First-principles data

At the r2SCAN+rVV10 level, TaRbTe3 (P63/mmc) (element: Te) shows a field gradient Vzz at Te of 13.21 10²¹ V/m² and an asymmetry η of the gradient at Te of 1.